r²SCAN gives Nb3V8Al (P3m1) a hyperbolic window width of 0.00 eV and an interband ε2 averaged over 800–2500 nm of 60.

r²SCAN predicts that orthorhombic Rh2Si (Pnma) has a root-mean-square displacement of Rh along one axis at 298 K of 0.066 Å and a root-mean-square displacement of Si along one axis at 298 K of 0.074 Å.

r2SCAN with HSE06 band edges gives Mg vacancy in Mg3V2O8 (R-3m) (remark: further charges may be stable) a transition level ε(2+/0) measured from the VBM of 0.78 eV, a transition level ε(2+/0) measured down from the CBM of 4.20 eV, a transition level ε(0/1−) measured from the VBM of 1.27 eV, a transition level ε(0/1−) measured down from the CBM of 3.71 eV, a transition level ε(1−/2−) measured from the VBM of 1.37 eV and a transition level ε(1−/2−) measured down from the CBM of 3.61 eV.

r2SCAN with HSE06 band edges gives cobalt substituting for zinc in tetragonal ZnGa2S4 (zinc thiogallate) (P-42m) (remark: further charges may be stable) a no. of unpaired electrons for defect charge +1 of 4, a no. of unpaired electrons for defect charge 0 of 3 and a no. of unpaired electrons for defect charge -1 of 2.

r2SCAN+rVV10 with HSE06 band edges predicts that antimony substituting for germanium in β-germanium diselenide (P21/c) (Wyckoff position 4e at (0.16, 0.5, 0.3)) has a no. of unpaired electrons for defect charge +1 of 0.00, a no. of unpaired electrons for defect charge 0 of 1 and a no. of unpaired electrons for defect charge -1 of 0.00.

vdW-DF3-opt2 gives Hg3WN4 (I-42m) (+2% uniaxial strain along [001]) a calculated band gap of 0.00 eV.

r2SCAN+rVV10 with HSE06 band edges gives the δ-ZnCl2(010)/tetragonal CuGaS2(110) interface a valence-band edge of ZnCl2 above that of CuGaS2 of -2.67 eV and a conduction-band edge of ZnCl2 above that of CuGaS2 of 0.712 eV.

GGA-PBEsol predicts that tetragonal CdMgSSe (P-4m2) has an electron effective mass of 0.16 m_0.

r²SCAN predicts that Ti2CoRh (Fm-3m) has a plasma frequency of 4.22 eV, a root mean square (RMS) electron velocity on the Fermi surface of 3.87 ×10⁵ m/s, an interconnect figure of merit ρλ of 11.1 ×10⁻¹⁶ Ω m² and a transport spin polarization Pt of 37 %.

r²SCAN gives monoclinic Ba5Si2N6 (C2/m) an enthalpy of formation of -1.05 eV/atom.

HSE06 + SOC gives RhSnTe (P21/c) an intrinsic σ/τ at 300 K of 0.00011 ×10¹⁸ per Ω m s, an intrinsic σ/τ at 600 K of 0.054 ×10¹⁸ per Ω m s and an intrinsic σ/τ at 900 K of 0.62 ×10¹⁸ per Ω m s.

r²SCAN predicts that rhombohedral Ba2Pt6InAs (R-3m) has a reflectance trough wavelength of 570 nm and a reflectance at the dip of 47 %.

r²SCAN predicts that monoclinic Na2PdRh2Se6 (C2/m) has an atomic volume of 22.3 A^3/atom.

HSE predicts that orthorhombic GaO (gallium monoxide) (Imm2) has an electronic contribution to the dielectric constant of 3.87, an index of refraction (n) of 1.97, a birefringence magnitude of 0.217, a sub-bandgap reflectance of 0.106 and an electronic part of the polarisability (αel) of 3.57 Å³ per formula unit.

r2SCAN+rVV10 predicts that orthorhombic CuTe(001) on a TiO2(112) [I41/amd] substrate (remark: this method failed a lab check: work of separation) has a work of separation of 0.24 J m⁻².

r2SCAN+rVV10 gives monoclinic KGaCl3 (P21/c) a density-of-states mass of conduction electrons of 4.4 m_0, an effective density of states at the conduction band edge at 300 K of 2.3e+20 cm^-3, a ΔE to next CB of 0.00 eV, a valence-band hole effective mass of 10 m_0, a DOS effective mass m*_DOS (holes) of 8.4 m_0 and a NV (300 K) of 6.1e+20 cm^-3.

rev-vdW-DF2 gives Lu2TeS2 (R-3m) an enthalpy of formation of -1.76 eV/atom.

r²SCAN predicts that α-Rb2Al2O(BO3)2 has a hull distance of 0.0 meV/atom, a cohesive energy per atom of 5.96 eV/atom and a calculated density of 3.07 g/cm3.

r2SCAN+rVV10 with HSE06 band edges predicts that a rubidium vacancy in monoclinic Rb6InP3S14 (C2/c) (8f site at (0.09, 0.12, 0.09), most favorable growth conditions for the defect) (remark: further charges may be stable) has a midgap formation energy of 0.05 eV.

the study of doping limits (r2SCAN+rVV10, against HSE06's band edges) predicts that α-germanium telluride (R3m) has a p-type dopability limit above the valence band edge of -0.44 eV and an n-type doping limit below the CBM of 0.66 eV.

r²SCAN predicts that hexagonal Hf6CrAl2 (P-62m) has a Hf 5d partial density of states at the Fermi level per eV per Hf atom of 0.81, a Cr 3d partial density of states at the Fermi level per eV per Cr atom of 0.50 and an Al 3p partial density of states at the Fermi level per eV per Al atom of 0.28.

r²SCAN gives orthorhombic AgSe2 (Pnnm) an electrical resistivity along the a axis at 300 K of 29 μΩ cm, an electrical resistivity along the b axis at 300 K of 40 μΩ cm and a ρc(300 K) of 38 μΩ cm.

r2SCAN+rVV10 gives monoclinic CoPt3Te8 (C2/m) an interband ε2 averaged over 800–2500 nm of 31.

r²SCAN gives monoclinic RuAsP (P2/m) (300 K) a lattice thermal conductivity along the a axis within a single 100 nm grain of 14 W/(m·K), a lattice thermal conductivity κL of an individual 100 nm crystallite along the b axis of 17 W/(m·K) and an intragrain lattice thermal conductivity along c for a grain size of 100 nm of 16 W/(m·K).

r2SCAN+rVV10 predicts that C12H8CdN2O5 (P-1) has a hull distance of 183 meV/atom, a cohesive energy per atom of 5.28 eV/atom and a calculated density of 2.27 g/cm3.

r²SCAN gives orthorhombic AmPt (Cmcm) an unscreened Drude ħω_p of 3.33 eV, a minimum Drude plasma frequency over polarization directions of 3.15 eV, a lowest volume plasmon energy Ep of 11.70 eV, an absorptance averaged over the solar spectrum in the opaque limit of 48 %, a visible light transmission (VLT) through a 10 nm film of 27 % and a hyperbolic window width of 0.00 eV.

r2SCAN+rVV10 gives monoclinic MnNb2S6 (C2/m) (600 K) an ω at 50% κph accumulation (100 nm grains) of 76 1/cm and an ω at 90% κph accumulation (100 nm grains) of 196 1/cm.

r2SCAN + SOC gives electrons in CaTe3O8 (C2/c) a Seebeck coefficient at 600 K and a carrier concentration of 1e+18 cm⁻³ of -625 μV K⁻¹, a Seebeck coefficient at 600 K and a carrier concentration of 1e+19 cm⁻³ of -430 μV K⁻¹, a Seebeck coefficient at 600 K and a carrier concentration of 1e+20 cm⁻³ of -257 μV K⁻¹ and a Seebeck coefficient at 600 K and a carrier concentration of 1e+21 cm⁻³ of -114 μV K⁻¹.

r²SCAN gives Ba5ZnIn4 (P4/mmm) a plasma frequency of 3.76 eV, a root mean square (RMS) electron velocity on the Fermi surface of 5.09 ×10⁵ m/s, an interconnect figure of merit ρλ of 19.9 ×10⁻¹⁶ Ω m², a minimum plasma frequency of 2.75 eV, a largest intraband plasma frequency of 4.17 eV and a product of resistivity and electron mean free path along the most favourable axis of 16.5 ×10⁻¹⁶ Ω m².

r²SCAN predicts that Sc4Rh3Pd (R-3m) has a B0 of 142 GPa.

HSE predicts that triclinic FeCl6 (P-1) has a calculated smallest valence-to-conduction band separation at the same k-point of 1.15 eV.

r2SCAN+rVV10 with HSE06 band edges gives the cubic BP(110)/half-Heusler HoAuSn(110) interface (remark: 4f levels left out) a valence-band edge of BP above that of HoAuSn of -1.25 eV and a conduction-band edge of BP above that of HoAuSn of 0.66 eV.